{"compound": "Sr2Bi2O7", "space_group": "Imma", "system": "at 300 K", "method": "DFT (r2SCAN)", "phonon thermal conductivity (κ_ph) [W m⁻¹ K⁻¹]": 2.0, "lattice thermal conductivity without isotope scattering [W m⁻¹ K⁻¹]": 2.0, "κ_L at 100 nm grain size [W m⁻¹ K⁻¹]": 1.5, "lattice thermal diffusivity (D_lat) [mm²/s]": 0.90, "heat capacity at constant volume (C_v) [MJ/(m³ K)]": 2.25, "heat-capacity-weighted anharmonic linewidth (% of frequency)": 5.8}